formula  space group  functional  result
N12 Si8 Ti1  P2₁/m  r2SCAN meta-GGA  unit cell volume 451.1 Å³; number of formula units Z 2; volume per atom 10.74 Å³
Fe2P-type dinickel phosphide  -  revPBE  unit cell volume (9 atoms) 102.5 Å³
ScPS4  P21/c  r²SCAN+rVV10  unit cell volume 575.3 Å³; number of formula units Z 4; volume per atom 23.97 Å³
Mg₃N₂ (magnesium nitride)  R-3c  r2SCAN meta-GGA  unit cell volume (hexagonal axes, Z = 6) 358.8 Å³
SrNiSiN  P4/nmm  r2SCAN meta-GGA  unit cell volume 123.9 Å³; number of atoms in the cell 8; volume per atom 15.48 Å³
Ti3 W1  P2/m  PET-OMat-S (machine-learned potential)  unit cell volume (4 atoms) 66.64 Å³; volume per atom 16.66 Å³
Ca5 Se6 Sr1  C2/m  HSE12+SOC  unit cell volume 647.0 Å³; number of atoms in the cell 24
La₃Ni₂O₇ (La327)  I4/mmm  r2SCAN meta-GGA  unit cell volume (24 atoms) 298.8 Å³
Zr5Pt3  P63/mcm  r2SCAN meta-GGA  unit cell volume (16 atoms) 318.4 Å³
Au8 Bi3 Sr1  R3m  r²SCAN+rVV10  unit cell volume (hexagonal axes, Z = 3) 774.4 Å³
Al16 Hf6 Pd7  Fm-3m  r²SCAN+rVV10  unit cell volume 1854 Å³; number of atoms in the cell 116
Fe2 Ni3  I4/mmm  r2SCAN meta-GGA  unit cell volume (10 atoms) 110.0 Å³
Al1 B3 N4  P-6m2  PBE+D3(BJ)  unit cell volume 85.27 Å³; number of formula units Z 1
Cl6 Cu1 Li1 Sr1  P312  r²SCAN+D4  unit cell volume 213.4 Å³; number of atoms in the cell 9
C1 N1 S2 Sc3 Y1  C2/m  r2SCAN meta-GGA  unit cell volume (Z = 4) 503.5 Å³
Ag4 Cd1 Cs2 F26 Fe6  Cm  r2SCAN meta-GGA  unit cell volume 1194 Å³; number of formula units Z 2